First-principles data

## Cu-Pt-Cd compound CuPtCd₄ in P4/mmm
r2SCAN+SOC results
DOS within ~0.4 eV of E_F: 0.379 states/eV per atom

## Ca-Pd-Zn compound Ca₄Pd₃Zn in I4/mcm
DFT-r2SCAN results
V_zz at the Ca nucleus: -1.39 ×10²¹ V/m²
η_Q(Ca): 0.05
Ca quadrupolar coupling constant C_Q (absolute value): 1.37 MHz
Ca NQR frequency ν_NQR (highest line): 0.293 MHz
V_zz at the Zn nucleus: 1.42 ×10²¹ V/m²
η_Q(Zn): 0.00

## iron indium antimonide Fe₆InSb in P4/mmm, +3.6% (001) biaxial strain, out-of-plane dimension fixed
PBEsol+DMFT results
largest long-lived d-shell local moment in the paramagnetic state: 2.219 Bohr magnetons
max. instantaneous d moment: 2.553 Bohr magnetons

## Li2Mg3MnO6 in C2/m
r2SCAN+U results
electron density-of-states effective mass: 1.5 m_0
N_c at 300 K: 4.8e+19 cm⁻³
splitting between the lowest CB and the next like-spin CB: 0.56 eV
opposite-spin CB edge relative to the overall CB minimum: 1.24 eV
effective hole mass: 2.8 m_0
valence band DOS mass: 5.1 m_0

## cesium silver manganese chloride CsAgMnCl₆ in P312
r2SCAN+U+rVV10 results
V_zz at the Mn nucleus: 0.31 ×10²¹ V/m²
η_Q(Mn): 0.00
Mn quadrupolar coupling constant C_Q (absolute value): 2.51 MHz
Mn NQR frequency ν_NQR (highest line): 0.752 MHz
V_zz at the Cl nucleus: 14.0 ×10²¹ V/m²
η_Q(Cl): 0.70

## SrPTe₃ in P2₁/c, V(Te), Wyck. 4e, frac. coords 0.12 0.19 0.95, defect's lowest-energy growth limit
r2SCAN+rVV10 with HSE06 band edges results
remark: further charges may be stable
defect formation energy at mid-gap: 0.63 eV

## TlNO₃-III(100) slab in Pnma, terminated by O over O and NO₂
DFT-r2SCAN results
outward relaxation of surface O atoms relative to the slab center: -0.01 Å

## Ag-Cu compound Ag₅Cu₄ in I4/mmm, Ni(Cu) (8-fold site), with 6.25% nickel
DFT-r2SCAN results
lattice parameter a: 2.861 Å
lattice parameter c: 32.27 Å
average nearest-neighbor distance at the 8-coordinate dopant site: 2.445 Å
ΔV/V (per-atom volumes): -0.212 %

## InB₃N₂As₂ in Pmm2
r2SCAN+rVV10 results
cell volume per atom: 15.1 Å^3/atom

## strontium niobium oxide SrNbO₃ in Pnma, (100) slab
r2SCAN+rVV10 results
work function: 2.82 eV

## Nb2InC MAX phase in P63/mmc
DFT-r2SCAN results
G-modulus: 104 GPa
Young's modulus E: 260 GPa
Poisson's ratio ν: 0.24
ρ_calc: 8.21 g/cm3
inverse volume compressibility: 170 GPa
universal anisotropy factor A_U: 0.08
expt.: density = 8.3 g/cm³

## ordered Sr₀.₅Ca₀.₅Pd₂Sn in P6̄m2
DFT-r2SCAN results
ε_2^inter(3 eV): 6.6
ε_2^inter(5 eV): 6.0